At the HSE level, Mn$_{5}$AgBr$_{12}$ in C2/m shows a magnitude of the largest Mn magnetic moment within atomic spheres of 4.56 μB, a magnitude of the largest Ag magnetic moment within atomic spheres of 0.31 μB and a magnitude of the largest Br magnetic moment within atomic spheres of 0.19 μB.

According to HSE, Ti$_{8}$BaO$_{16}$ in I$\bar{4}$ has a magnitude of the largest Ti magnetic moment within atomic spheres of 0.58 μB.

At the HSE level, La3YbO4Se3 in Amm2 shows a magnitude of the largest Yb magnetic moment within atomic spheres of 0.98 μB.

According to HSE, Mn$_{2}$RbBr$_{6}$ in C2/m has a magnitude of the largest Mn magnetic moment within atomic spheres of 4.26 μB.